DFT results

Within DFT-HSE06, CsScO₂ in R-3m, rhombohedral is found to have a cell volume (hexagonal axes, 12 atoms) of 192.4 Å³.
Within MACE-MPA-0 (machine-learned potential), Co₂Al in P6₃/mmc, hexagonal is found to have a unit-cell volume of 70.25 Å³, a number of formula units Z of 2 and a volume per atom of 11.71 Å³.
Within DFT-PBEsol, TiPtGe in P4/nmm, tetragonal is found to have a unit-cell volume of 109.0 Å³ and a number of atoms in the cell of 6.
Li₂TaBiO₆ in R3, rhombohedral was studied in DFT-r2SCAN, where its unit cell volume (hexagonal axes, Z = 3) equals 330.2 Å³ and its volume per atom equals 11.01 Å³.
ZrInZn2 in P4/mmm was studied in LAK, where its volume of the unit cell (4 atoms) equals 76.94 Å³.
In4GaPSb4 in Cm was studied in DFT-r2SCAN, where its unit cell volume equals 636.4 Å³ and its number of formula units Z equals 2.
Within HISS, Sc3N2 in R-3m is found to have a conventional cell volume (hexagonal axes) of 211.7 Å³, a number of atoms in the cell of 15 and a volume per atom of 14.11 Å³.
Within DFT-HSE06, Hf₂WN₃ in Immm, orthorhombic is found to have a unit cell volume of 132.3 Å³ and a number of atoms in the cell of 12.
Within DFT-r2SCAN, BaCaZr₂O₆ in P4/mmm, tetragonal is found to have a cell volume V of 143.7 Å³ and a number of formula units Z of 1.
Sr2MgWO6 in Fm-3m was studied in PET-MAD-S 1.6 (machine-learned potential), where its volume of the unit cell (Z = 4) equals 494.9 Å³.
Within Stillinger-Weber (force field), Cd8S4Te3Se in P3m1 is found to have a conventional cell volume (16 atoms) of 453.9 Å³.
Within HISS, La5TiIn2N2 in I4/mmm is found to have a volume of the conventional unit cell of 496.4 Å³ and a number of formula units Z of 2.
Within PET-OMat-S (machine-learned potential), Rh₃Zn₂In in P4/mmm, tetragonal is found to have a cell volume of 89.04 Å³ and a number of formula units Z of 1.
Within r²SCAN+rVV10, CoBr₂·2H₂O in C2/m, monoclinic is found to have a cell volume V of 239.8 Å³ and a number of atoms in the cell of 18.
Within DFT-PBEsol, K₂Li₂AsBr in R3m, rhombohedral is found to have a unit cell volume (hexagonal axes) of 586.9 Å³, a number of formula units Z of 3 and a volume per atom of 32.61 Å³.
Within PBE+U, SrZnMnF₇ in C2, monoclinic is found to have a unit-cell volume of 531.2 Å³, a number of atoms in the cell of 40 and a volume per atom of 13.28 Å³.
Within DFT-HSE06, Pt4Ni3PdAu4Ga4 in I4mm is found to have a volume of the conventional unit cell (Z = 2) of 464.4 Å³.
Within DFT-r2SCAN, Ba₃Sn₂S₇ in I4/mmm, tetragonal is found to have a cell volume of 644.9 Å³ and a number of formula units Z of 2.
Mo₆CoRh in Pm-3, cubic was studied in DFT-PBEsol, where its volume of the unit cell equals 116.4 Å³ and its number of atoms in the cell equals 8.
La₃ZrBi₂Sb₃ in P6₃/mcm, hexagonal was studied in r²SCAN+rVV10, where its unit cell volume (18 atoms) equals 526.9 Å³.
altaite (lead telluride) was studied in DFT-PBE, where its unit cell volume (8 atoms) equals 282.6 Å³ and its volume per atom equals 35.33 Å³.
La₅Pb₄ in Pnma, orthorhombic was studied in r²SCAN+rVV10, where its volume of the conventional unit cell (36 atoms) equals 1228 Å³.
Ta₄Au in Fmmm, orthorhombic was studied in EAM (force field) (remark: doubtful: it relaxed to a cell whose proportions differ from the given one's by over 8%), where its cell volume equals 363.8 Å³ and its number of atoms in the cell equals 20.
Within DFT-r2SCAN, La₂Zr₃Ge₄ in P2₁/c, monoclinic is found to have a cell volume V (18 atoms) of 406.1 Å³.
Within optB86b-vdW, CoAgCu₂ in P2/m, monoclinic is found to have a unit cell volume of 51.40 Å³, a number of atoms in the cell of 4 and a volume per atom of 12.85 Å³.
Ag₂MgSn₂Cl₈ in P-1, triclinic was studied in r²SCAN+rVV10, where its unit cell volume equals 309.0 Å³, its number of formula units Z equals 1 and its volume per atom equals 23.77 Å³.
Within PET-OMat-S (machine-learned potential), Ta₃Si₄C₅Ge₂ in Cm, monoclinic is found to have a conventional cell volume (Z = 2) of 387.5 Å³.
Zn2SiO4 in I-42d was studied in r²SCAN+D3(BJ)-ATM, where its volume of the unit cell equals 314.8 Å³ and its number of formula units Z equals 4.
HfZr2VO8 in P-4m2 was studied in DFT-PBEsol, where its unit-cell volume equals 126.3 Å³ and its number of atoms in the cell equals 12.
ordered Rb₀.₅Cs₀.₅ZnAs₀.₅P₀.₅ in C2/m, monoclinic was studied in PET-MAD-S 1.6 (machine-learned potential), where its volume of the unit cell (24 atoms) equals 677.1 Å³ and its volume per atom equals 28.21 Å³.
copper(I) sulfide in P2₁, monoclinic was studied in r²SCAN+rVV10, where its unit cell volume (Z = 4) equals 172.7 Å³ and its volume per atom equals 14.39 Å³.
MoWCrN₃ in P3m1, trigonal was studied in MACE-MPA-0 (machine-learned potential), where its cell volume V equals 57.32 Å³ and its number of atoms in the cell equals 6.